We ran PET-OMat-S (machine-learned potential) on Ni3PdSc4 (R-3m, #166) and found that its unit cell volume (hexagonal axes) is 395.4 Å³, its number of atoms in the cell is 24 and its volume per atom is 16.48 Å³.
When Sn2SrPbO6 (I-42m, #121) is calculated with DFT-r2SCAN, the unit cell volume (20 atoms) is 267.2 Å³.
We ran HSE12s on Mo3CrNb2 (R-3m, #166) and found that its unit cell volume (hexagonal axes, Z = 3) is 288.3 Å³.
When Ni3CuRh6Ru6 (Fmm2, #42) is calculated with DFT-PBEsol, the unit cell volume is 818.8 Å³ and the number of formula units Z is 4.
We ran SevenNet-l3i5 (machine-learned potential) on In2Sc2YN5 (Cmmm, #65) and found that its unit cell volume is 514.4 Å³ and its number of atoms in the cell is 40.
We ran DFT-r2SCAN on Ag4TeSe3S2 (Cm, #8) and found that its unit cell volume is 418.3 Å³, its number of formula units Z is 2 and its volume per atom is 20.92 Å³.
When TaBiBa2O6 (P4/mmm, #123) is calculated with DFT-PBEsol, the unit cell volume is 156.2 Å³ and the number of formula units Z is 1.
When Ti2MnO4 (P4_1, #76) is calculated with r²SCAN+U, the unit cell volume (28 atoms) is 324.5 Å³.